DFT results

We ran DFT (PBE) on NiAs-type CrSb and found that its unit cell volume is 82.38 Å³ and its number of atoms in the cell is 4.
We ran DFT (PBEsol) on GdY2N3 [P-3m1, #164] and found that its unit cell volume is 87.09 Å³ and its number of formula units Z is 1.
We ran DFT (PBEsol) on Hf3TiPb2 [Fmm2, #42] and found that its unit cell volume is 524.9 Å³ and its number of atoms in the cell is 24.
When Fe2Si [P-3m1, #164] is calculated with SevenNet-0 (machine-learned potential), the unit cell volume (6 atoms) is 64.57 Å³ and the volume per atom is 10.76 Å³.
When Li2MnSiSe4 [I-42m] is calculated with DFT (r2SCAN), the unit cell volume (16 atoms) is 369.7 Å³ and the volume per atom is 23.11 Å³.
We ran DFT (r2SCAN) on MnFe2Rh [I4/mmm, #139] (remark: doubtful: it relaxed to a cell whose proportions differ from the given one's by over 8%) and found that its unit cell volume is 105.9 Å³ and its number of formula units Z is 2.
When ScH2F [P4/mmm] is calculated with AM05, the unit cell volume is 60.78 Å³ and the number of atoms in the cell is 4.
When V2Mo3 [R-3m, #166] is calculated with DFT (PBEsol), the unit cell volume (hexagonal axes, 15 atoms) is 214.7 Å³.
We ran PBE+D3 on InGaNAs [P3m1] and found that its unit cell volume is 77.92 Å³ and its number of formula units Z is 1.
When Y2Br3 [C2/m, #12] is calculated with r2SCAN+D4, the unit cell volume is 601.8 Å³ and the number of formula units Z is 4.
When Rh2AgB [P-3m1] is calculated with DFT (r2SCAN), the unit cell volume (Z = 1) is 52.92 Å³.
When Na [Im-3m, #229] is calculated with rev-vdW-DF2, the unit cell volume (2 atoms) is 73.75 Å³.
When Al4PSb3 [Cmmm, #65] is calculated with DFT (r2SCAN), the unit cell volume is 325.4 Å³ and the number of formula units Z is 2.
When InGaAl2B2Sb6 [Cm, #8] is calculated with DFT (r2SCAN), the unit cell volume is 635.6 Å³ and the number of atoms in the cell is 24.
When FeSiAl [I4mm, #107] is calculated with PET-OMat-S (machine-learned potential), the unit cell volume is 73.83 Å³ and the number of formula units Z is 2.
When BaCaBi4O8 [R3m] is calculated with DFT (r2SCAN), the unit cell volume (hexagonal axes) is 769.4 Å³ and the number of atoms in the cell is 42.